{"compound": "amorphous (Al0.67La0.33)2O3", "method": "r2SCAN+rVV10", "remark": "a learned potential made the glass", "harmonic heat capacity (500 K) [J/(g K)]": 0.614, "harmonic heat capacity (600 K) [J/(g K)]": 0.640}
{"compound": "amorphous Te-Ge-Se-Si (23 at.% Ge, 10 at.% Se and 5 at.% Si, balance Te)", "method": "r2SCAN+rVV10", "remark": "a learned potential made the glass", "harmonic heat capacity (100 K) [J/(g K)]": 0.180, "harmonic heat capacity (150 K) [J/(g K)]": 0.205, "harmonic heat capacity (200 K) [J/(g K)]": 0.217, "harmonic heat capacity (250 K) [J/(g K)]": 0.224, "harmonic heat capacity (300 K) [J/(g K)]": 0.228, "harmonic heat capacity (400 K) [J/(g K)]": 0.232}